Calculated properties

## tetragonal Mn3Pd4Pb (space group P4/mmm)
r²SCAN results
cell volume V (8 atoms): 127.8 Å³